{"formula": "tetragonal BaFeBr4", "sg": "P-421c", "xc": "r2SCAN", "remark": "the magnetic order is undecided", "magnetic moment per formula unit [μB]": 0.00}
{"formula": "tetragonal Na2FeGeS4", "sg": "I-4", "xc": "r2SCAN", "M_tot per f.u. [μ_B]": 4.0}
{"formula": "TbTiVN4", "sg": "Pnma", "xc": "r2SCAN", "remark": "4f moments left out", "magnetic moment per formula unit [μB]": 0.00}
{"formula": "tetragonal NbV5Zn2", "sg": "P-4m2", "xc": "r2SCAN", "remark": "the magnetic order is undecided", "net magnetic moment [μB/formula unit]": 0.00}
{"formula": "hexagonal Mn3N", "sg": "P6322", "xc": "PBEsol", "remark": "other calculations of this phase find no net moment", "total magnetic moment per formula unit [μB]": 2.58}
{"formula": "cubic elpasolite Cs2KInCl6", "xc": "r²SCAN+rVV10", "magnetic moment [μB/formula unit]": 0.00}
{"formula": "tetragonal Zn2GeTe4", "sg": "I-42m", "xc": "HSE06", "magnetic moment [μB per formula unit]": 0.00}
{"formula": "(HF)4(ClF)", "sg": "P21", "xc": "r²SCAN+D4", "magnetic moment [μB/formula unit]": 0.00}
{"formula": "trigonal Er2LuC2", "sg": "P3m1", "xc": "r2SCAN", "remark": "4f moments left out", "net magnetic moment [μB per formula unit]": 0.00}
{"formula": "cubic VGa4", "sg": "Im-3m", "xc": "BEEF-vdW", "remark": "other calculations of this phase find no net moment", "total magnetic moment [μB per formula unit]": 0.59}
{"formula": "tetragonal Ba2TiMnSb4", "sg": "I-4m2", "xc": "AM05", "remark": "doubtful; another spin order may be lower", "total magnetic moment [μB/formula unit]": 3.05}
{"formula": "tetragonal ThCrAsO", "sg": "P4/nmm", "xc": "r2SCAN", "total spin moment per formula unit [μB]": 0.00}
{"formula": "tetragonal Sc2Fe3Si3", "sg": "P4/nmm", "xc": "r2SCAN", "net moment per formula unit [μB]": 0.00}
{"formula": "tetragonal Rh4Ir2AsP2", "sg": "I4mm", "xc": "PBEsol", "magnetic moment [μB per formula unit]": 0.00}
{"formula": "tetragonal Na2Mn2CS", "sg": "P4mm", "xc": "PBE", "remark": "another spin order may be lower", "net moment per formula unit [μB]": 2.11}
{"formula": "rhombohedral Mn3Ni4AgO12", "sg": "R-3", "xc": "PBE+U", "remark": "another spin order may be lower", "total magnetic moment [μB/formula unit]": 14.0}
{"formula": "tetragonal Hf4PtCo", "sg": "P4/mmm", "xc": "HSE06", "remark": "another spin order may be lower", "net magnetic moment [μB per formula unit]": 1.24}
{"formula": "trigonal KNaZn2P2", "sg": "P-3m1", "xc": "r2SCAN", "magnetic moment per formula unit [μB]": 0.00}
{"formula": "tetragonal Fe4CoPt3", "sg": "I4/mmm", "xc": "HISS", "remark": "doubtful: the cells may be in different spin or electronic states, so their differences needn't come from the stated change", "M_tot per f.u. [μ_B]": 15.65}
{"formula": "trigonal RbHf2Zr3N6", "sg": "P-3m1", "xc": "r2SCAN", "M_tot per f.u. [μ_B]": 0.00}
{"formula": "SrIn4", "sg": "I4/mmm", "xc": "PBEsol", "magnetic moment per formula unit [μB]": 0.00}
{"formula": "rhombohedral Co4Sn", "sg": "R-3m", "xc": "LDA", "magnetic moment [μB/formula unit]": 5.98}
{"formula": "tetragonal Ni2VO4F", "sg": "I41/amd", "xc": "r²SCAN+U", "total magnetic moment [μB per formula unit]": 0.00}
{"formula": "orthorhombic CaZrCo5Ni5", "sg": "Cmm2", "xc": "LDA", "remark": "another spin order may be lower", "net moment [μB/formula unit]": 8.15}
{"formula": "Cs2Rh2NiS4", "sg": "Cmcm", "xc": "HSE06", "remark": "another spin order may be lower", "M_tot per f.u. [μ_B]": 2.00}
{"formula": "Ta2MoCo", "sg": "Fm-3m", "xc": "LDA", "total spin moment per formula unit [μB]": 0.84}
{"formula": "CsDy2Ag3Te5", "sg": "Cmcm", "xc": "r²SCAN+rVV10", "remark": "4f moments left out", "M_tot per f.u. [μ_B]": 0.00}
{"formula": "orthorhombic Ba2NiTiS4", "sg": "Fddd", "xc": "PBE", "net moment per formula unit [μB]": 0.00}
{"formula": "BaZnAsF", "sg": "P4/nmm", "xc": "r²SCAN+rVV10", "total magnetic moment per formula unit [μB]": 0.00}
{"formula": "tetragonal Hg2Cd2ZnSe5", "sg": "I-4m2", "xc": "r²SCAN+rVV10", "magnetic moment per formula unit [μB]": 0.00}
{"formula": "orthorhombic La2Ni2GaGe3", "sg": "Amm2", "xc": "LDA", "total magnetization [μB per formula unit]": 0.00}
{"formula": "orthorhombic AgHg2O2(NO3)", "sg": "Pnma", "xc": "r²SCAN+D4", "magnetic moment per formula unit [μB]": 0.00}